Calculated properties

cubic LiMgRhSn [F4̄3m, No. 216]
functional: DFT (LDA)
conventional cell volume (16 atoms): 248.1 Å³

monoclinic Pb₃ZrTi₂O₉ [Pm, No. 6]
functional: MACE-MPA-0 (machine-learned potential)
conventional cell volume: 222.0 Å³
number of formula units Z: 1

monoclinic PdPtBr₄ [Pc, No. 7]
functional: DFT (PBEsol)
conventional cell volume: 322.3 Å³
number of formula units Z: 2
volume per atom: 26.86 Å³

rhombohedral Mo₃WCr₉ [R3m, No. 160]
functional: hybrid DFT (HSE06)
conventional cell volume (hexagonal axes, 39 atoms): 493.6 Å³